First-principles data

Rb2Np2Se5 [Cmce] was studied in r²SCAN+rVV10, where its energy above hull equals 49 meV/atom, its cohesive energy equals 4.35 eV/atom, its states at Fermi level equals 0.18 per eV per atom, its unenhanced Sommerfeld coefficient equals 3.87 mJ/(mol K²), its density equals 6.61 g/cm³ and its formation energy with spin-orbit coupling equals -1.563 eV/atom.

TaTiVSnS8 [P2/m] was studied in PBEsol+DMFT, where its electronic heat capacity coefficient γ equals 60.61 mJ/(mol K²).

SrCaN2 [C2/m] was studied in r2SCAN, where its vibrational entropy (50 K) equals 6.8 J/(mol K), its vibrational entropy (100 K) equals 26.8 J/(mol K), its vibrational entropy (200 K) equals 68.0 J/(mol K), its vibrational entropy (298 K) equals 100.0 J/(mol K), its vibrational entropy (600 K) equals 162.8 J/(mol K) and its vibrational entropy (1000 K) equals 212.0 J/(mol K).

Within r2SCAN, the Sc-Zr-Fe compound Sc<sub>2</sub>ZrFe [Imm2, orthorhombic] is found to have an energy above hull of 123 meV/atom, a cohesive energy of 4.56 eV/atom, a states at Fermi level of 0.96 per eV per atom, an unenhanced Sommerfeld coefficient of 9.08 mJ/(mol K²) and a density of 4.93 g/cm³.

CdGa4As4Se [R3m] was studied in r2SCAN, where its vibrational entropy (50 K) equals 47 J/(mol K), its vibrational entropy (100 K) equals 126 J/(mol K), its vibrational entropy (200 K) equals 257 J/(mol K), its vibrational entropy (298 K) equals 347 J/(mol K), its vibrational entropy (600 K) equals 516 J/(mol K) and its vibrational entropy (1000 K) equals 642 J/(mol K).

Within PBEsol+DMFT, the Co-Cu compound CoCu<sub>3</sub> [P-6m2, hexagonal] is found to have an electronic heat capacity coefficient γ of 29.820 mJ/(mol K²).

K<sub>4</sub>Hf<sub>3</sub>TiS<sub>8</sub> (potassium hafnium titanium sulfide) [R-3m, rhombohedral] was studied in PBEsol+DMFT, where its electronic heat capacity coefficient γ equals 29.70 mJ/(mol K²).

the Ca-Au-Ga compound Ca<sub>4</sub>AuGa [C2/c, monoclinic] was studied in r2SCAN, where its energy above hull equals 52 meV/atom, its cohesive energy equals 2.91 eV/atom, its states at Fermi level equals 0.76 per eV per atom, its unenhanced Sommerfeld coefficient equals 10.74 mJ/(mol K²), its density equals 3.82 g/cm³ and its formation energy with spin-orbit coupling equals -0.482 eV/atom.

the Hf-Ti-Rh compound Hf<sub>2</sub>TiRh [P4/mmm, tetragonal] was studied in PBEsol+DMFT, where its electronic heat capacity coefficient γ equals 15.304 mJ/(mol K²).

Within PBEsol+DMFT, Co<sub>2</sub>TaSi<sub>2</sub> (cobalt tantalum silicide) [Fmmm, orthorhombic] is found to have an electronic heat capacity coefficient γ of 5.970 mJ/(mol K²).

Within r2SCAN, MgAu6In [I4/mmm] is found to have an energy above hull of 38 meV/atom, a cohesive energy of 3.32 eV/atom, a states at Fermi level of 0.33 per eV per atom, an unenhanced Sommerfeld coefficient of 6.24 mJ/(mol K²), a density of 15.09 g/cm³ and a formation energy with spin-orbit coupling of -0.241 eV/atom.

the W-Ru-Al compound W<sub>2</sub>RuAl [I4/mmm, tetragonal] was studied in PBEsol+DMFT, where its electronic heat capacity coefficient γ equals 7.376 mJ/(mol K²).

Within PBEsol+DMFT, the (010) facet of Y<sub>3</sub>CoTe (yttrium cobalt telluride) [P2<sub>1</sub>/m, monoclinic] (5.8 Å film) is found to have an electronic heat capacity coefficient γ of 17.640 mJ/(mol K²).

Within r2SCAN, ScMn3P2 [C2/m] is found to have an energy above hull of 83 meV/atom, a cohesive energy of 4.20 eV/atom, a states at Fermi level of 0.40 per eV per atom, an unenhanced Sommerfeld coefficient of 5.70 mJ/(mol K²) and a density of 5.49 g/cm³.

the Au-Pd compound Au<sub>5</sub>Pd [R32, rhombohedral] was studied in PBEsol+DMFT, where its electronic heat capacity coefficient γ equals 4.212 mJ/(mol K²).

Within PBEsol+DMFT, CoNi4 [I4/mmm] (on the lattice of RhNi4) is found to have an electronic heat capacity coefficient γ of 135.75 mJ/(mol K²).